Simulation summary

r2SCAN+rVV10 predicts that Na (110)/W-terminated W₂B (001) has a reversible work per unit area to separate the interface into two free surfaces of 1.60 J m⁻², a Wad (capped at 2γ_metal) of 0.53 J m⁻², an equilibrium wetting angle θeq of 0 degrees and a metal–substrate distance of 2.78 Å.
HSE03+SOC predicts that a (010)-oriented Cs₂Li₃I₅ surface (#12) (7.0 Å thick film) has a calculated lowest direct band-gap energy E_dir of 4.052 eV.
r2SCAN+rVV10 predicts that C2/m Sc2Si2O7(110) on I-42d AgGaSe2(101) has a work per unit area to separate the interface into two free surfaces of 0.849 J m⁻², a shortest interatomic distance across the interface of 1.91 Å and an interface dipole of -0.754 eV.
r²SCAN predicts that γ-Y₂Si₂O₇ (#14) has a linear pressure coefficient of Eg of 29.3 meV/GPa, a calculated change in band gap per unit volumetric strain of -4.15 eV, a calculated V(∂Eg^dir/∂V) of -4.20 eV and a K of 142 GPa. When it is measured, the bulk modulus is 112 GPa (γ, ceramic).
HSE06+SOC gives the junction between InAs and Al₀.₅₆₂₅Ga₀.₄₃₇₅As₀.₁₂₅Sb₀.₈₇₅, (001) orientation, at the in-plane lattice constant of InAs a conduction band offset (Al₀.₅₆₂₅Ga₀.₄₃₇₅As₀.₁₂₅Sb₀.₈₇₅ relative to InAs) of 1.32 eV, a valence band offset (InAs relative to Al₀.₅₆₂₅Ga₀.₄₃₇₅As₀.₁₂₅Sb₀.₈₇₅) of -0.328 eV, a calculated bandgap of InAs of 0.300 eV and a calculated bandgap of Al₀.₅₆₂₅Ga₀.₄₃₇₅As₀.₁₂₅Sb₀.₈₇₅ of 1.29 eV.
r2SCAN+U gives MnFeV₄O₁₂ (#5) an E_form of -2.26 eV atom⁻¹.
r2SCAN+U and HSE06 gives CoGaCrO₄ (#91) a maximum longitudinal piezoelectric stress coefficient of 0.00 C/m2, an effective d33 along the optimum direction of 0.0 pC/N, a maximum shear piezoelectric response d_shear of 0.0 pC/N, a magnitude of dh of 0.0 pC/N, a maximum longitudinal piezoelectric voltage coefficient of 0.0 mV m/N and a largest electromechanical coupling k_t² of 0.0 %.
r2SCAN+U gives Pb₂MnO₄ (#114) a largest sphere-integrated spin magnetic moment of 2.61 Bohr magnetons and an energy change from the most favourable altermagnetic order to the most favourable competing order of -0.8 meV per magnetic atom.
r²SCAN gives Sc₆PtAs₂S₃ (#12) a C46 of -10.4 GPa.
GGA-PBEsol predicts that ScInAl₂N₄ (#12) (remark: without LO-TO splitting) has a highest-frequency Γ mode without LO–TO splitting of 652 1/cm.
r²SCAN predicts that KInF3 (C2/m) has an energy above the ground-state hull of 23 meV/atom, a cohesive energy of the solid of 3.92 eV atom⁻¹ and a crystallographic density Dx of 3.79 g/cm^3.
r²SCAN predicts that Zr6RuZn5 (Cmmm) has a D(EF) of 0.22 per eV per atom.
r²SCAN gives a defect pair of a Si antisite on the C site and interstitial N (Si_C–Nᵢ) in 4H-SiC (remark: Si_C–N_i can rearrange into a lower defect) a (-1/+1) CTL above the VBM of 1.88 eV.
r2SCAN with HSE06 band edges predicts that Ti on Mg's site in Mg2Ti3O8 (P63mc) (site 2b at 1/3 2/3 0.39, in the growth that favours it most) (remark: further charges may be stable) has a defect formation energy at mid-gap of -3.75 eV.
r2SCAN+rVV10 gives Fm-3m HoN(100) on P-3m1 La2O2Se(0001) a work per unit area to separate the interface into two free surfaces of 1.42 J m⁻², a shortest interatomic distance across the interface of 2.21 Å and an interface dipole of 0.250 eV.
r²SCAN gives interstitial He (Heᵢ) in rock-salt YBi (#225) (remark: in a cell of 16 atoms) a He binding energy (one added atom) of -1.55 eV and a relaxation volume of one He interstitial of 9.1 Å3.
r2SCAN+rVV10 gives rhombohedral graphite (C) (at T = 600 K) (remark: metallic, and in good metals electrons carry most of the heat; the lattice part leaves out scattering by electrons, so may be too high) a κL of 370 W/m-K, an isotopically pure lattice thermal conductivity of 380 W/m-K, a lattice thermal conductivity at a grain size of 100 nm of 210 W/m-K, a lattice thermal diffusivity (D_lat) of 120 mm²/s, a heat capacity at constant volume (Cv) of 3.12 MJ/(m³ K) and a heat-capacity-weighted anharmonic linewidth (% of frequency) of 0.44.
r²SCAN predicts that CaMg₂CrN₄ (#31) (at T = 600 K) has a force from third-order IFCs as % of that from second-order IFCs at classical thermal displacements of 21, a four-phonon percentage of the total scattering rate of heat-carrying phonons of 8 and a percentage of κ_lat carried by phonon coherences of 11.
r²SCAN predicts that a (001)-oriented LiIO₃ surface (#62) has an E_vac − E_VBM of 7.82 eV.
r2SCAN+U gives perovskite SmTiO₃ a K0 of 188 GPa.
HSE06 gives interstitial H (Hᵢ) in chalcopyrite-type CuPN₂ a (-1/+1) CTL above the VBM of 2.11 eV and a (-1/+1) CTL below the CBM of 1.17 eV.
r²SCAN predicts that CoNi₄Cu₃ (#10) (+2% equibiaxial strain in (001), other strain components zero) has a density of states within about 0.2 eV of the Fermi energy of 0.880 states/eV per atom, a spin polarization near EF of -60.83 % and a largest atomic spin magnetic moment of 2.035 Bohr magnetons.
r2SCAN+rVV10 gives BaAgAuGeSe₄ (#5) an electron effective mass m* of 0.53 mₑ.
r²SCAN gives Mg₄Pd₅Sn₆ (#160) an interband ε2 at 3 eV of 7.6 and an interband ε2 at 5 eV of 5.8.